{"formula": "zircon-type yttrium arsenate", "xc": "DFT (LDA)", "cell volume (24 atoms) [Å³]": 306.9}
{"formula": "tungsten trisulfide", "sg": "Imma, #74", "xc": "SCAN+rVV10", "cell volume (16 atoms) [Å³]": 304.4}
{"formula": "Sr3CaPd", "sg": "Pm-3m", "xc": "DFT-r2SCAN", "cell volume (5 atoms) [Å³]": 219.8}
{"formula": "Sc₂N", "sg": "R-3m, #166", "xc": "DFT-r2SCAN", "cell volume (hexagonal axes) [Å³]": 144.3, "number of formula units Z": 3, "volume per atom [Å³]": 16.03}
{"formula": "Ni₂In₃", "sg": "P-3m1, #164", "xc": "DFT-PBEsol", "cell volume (Z = 1) [Å³]": 86.22}
{"formula": "NbRu₁₁", "sg": "R32, #155", "xc": "GFN1-xTB (tight binding)", "cell volume (hexagonal axes, 36 atoms) [Å³]": 513.4, "volume per atom [Å³]": 14.26}
{"formula": "HfTiTa₂Si₈", "sg": "P2, #3", "xc": "rev-vdW-DF2", "cell volume (12 atoms) [Å³]": 179.6, "volume per atom [Å³]": 14.97}
{"formula": "La5Al2As", "sg": "I4/mcm", "xc": "DFT-r2SCAN", "cell volume [Å³]": 944.6, "number of atoms in the cell": 32, "volume per atom [Å³]": 29.52}
{"formula": "LiNbO3-type ZnSnO3", "sg": "R3c", "xc": "WC", "cell volume (hexagonal axes) [Å³]": 344.3, "number of formula units Z": 6}
{"formula": "tetragonal perovskite SnTiO₃", "xc": "MACE-MPA-0 (machine-learned potential)", "remark": "doubtful: it relaxed to a cell whose proportions differ from the given one's by over 8%", "cell volume (5 atoms) [Å³]": 73.51}
{"formula": "CoAl₆", "sg": "P-1, #2", "xc": "DFT-PBEsol", "cell volume (Z = 1) [Å³]": 106.0}
{"formula": "PbCd₂ZnSe₄", "sg": "Pm, #6", "xc": "DFT-r2SCAN", "cell volume (8 atoms) [Å³]": 227.9}
{"formula": "LaRh₆Ge₄", "sg": "P-6m2, #187", "xc": "DFT-r2SCAN", "cell volume [Å³]": 173.1, "number of atoms in the cell": 11, "volume per atom [Å³]": 15.74}
{"formula": "LaZrTa₃O₁₁", "sg": "C2, #5", "xc": "DFT-r2SCAN", "cell volume (64 atoms) [Å³]": 856.3}
{"formula": "GeSn₃O₈", "sg": "Immm, #71", "xc": "rigid-ion Morse (force field)", "cell volume [Å³]": 271.4, "number of atoms in the cell": 24}
{"formula": "SnGeO₄", "sg": "I4₁md, #109", "xc": "DFT-r2SCAN", "cell volume [Å³]": 257.0, "number of atoms in the cell": 24}